Calculated properties

With r²SCAN+rVV10, we obtain for SrN2O6(111) on top of Sb2Te3(0001) a work of separation of 0.164 J/m², a shortest distance across of 3.23 Å and an interface dipole of 0.181 eV.

With r²SCAN+rVV10, we obtain for LaBi(100) on top of TiN(100) a work of separation of 0.881 J/m², a shortest distance across of 2.68 Å and a contact potential of 1.01 eV.

With r²SCAN+rVV10, we obtain for GaAs(100) on top of BaSnO3(100), fit 2 a work of separation of 1.52 J/m², a shortest distance across of 1.84 Å and an interface dipole of -0.194 eV.

Calculations on Pm-3m MgPd(110) on Cmc21 Bi2SiO5(110) with r²SCAN+rVV10 (remark: this method failed a lab check: work of separation) yield a work of separation of 1.81 J/m².

Calculations on Mo5Si3(110) on top of CrSBr(001) with r²SCAN+rVV10 (remark: this method failed a lab check: work of separation) yield a work of separation of 0.73 J/m².

Calculations on Pr2O2Te(102) on top of hexagonal CdSe(10-10) with r²SCAN+rVV10 yield a work of separation of 0.662 J/m², a shortest distance across of 2.20 Å and an interface dipole of -1.28 eV.

With r²SCAN+rVV10, we obtain for TaO2(100) on top of Mg2Sn(111) (remark: this method failed a lab check: work of separation) a work of separation of 0.95 J/m².

With r²SCAN+rVV10, we obtain for Fe(111) on top of Rh(111) a work of separation of 4.49 J/m², a shortest distance across of 2.32 Å and a contact potential of -1.37 eV.

Calculations on F-43m InSb(110) on Fm-3m PrN(100) with r²SCAN+rVV10 yield a work of separation of 0.580 J/m², a shortest distance across of 2.22 Å and an interface dipole of 1.61 eV.

Calculations on Na(110) on top of ScGe(010), fit 4 with r²SCAN+rVV10 yield a work of separation of 0.654 J/m², a shortest distance across of 3.03 Å and a contact potential of 0.176 eV.

With r²SCAN+rVV10, we obtain for monoclinic Ga2O3(100) on top of Ga2Te5(121) a work of separation of 0.387 J/m², a shortest distance across of 2.06 Å and an interface dipole of -0.476 eV.

With r²SCAN+rVV10, we obtain for F-43m CdSe(110) on Cmc21 K2S3(110) a work of separation of 0.36 J/m², a shortest distance across of 2.63 Å and an interface dipole of 1.47 eV.

With r²SCAN+rVV10, we obtain for Ti2AlC(0001) on top of SrMg(111) a work of separation of 2.31 J/m², a shortest distance across of 2.96 Å and a contact potential of 1.76 eV.

Calculations on TaRuSb(110) on top of t-HfO2(100) with r²SCAN+rVV10 yield a work of separation of 2.07 J/m², a shortest distance across of 1.94 Å and an interface dipole of 1.43 eV.

Calculations on Pmc21 AlGaN2(010) [wurtzite (10-10)] on Fm-3m PbSe(100) with r²SCAN+rVV10 yield a work of separation of 0.87 J/m², a shortest distance across of 2.43 Å and an interface dipole of 0.60 eV.

Calculations on Mo2GaC(10-12) on top of LaOCl(001) with r²SCAN+rVV10 (remark: this method failed a lab check: work of separation) yield a work of separation of 0.621 J/m².